According to r²SCAN, Ba₂IrPdGa₆ in R3̄m has a unit cell volume (hexagonal axes, Z = 3) of 671.4 Å³.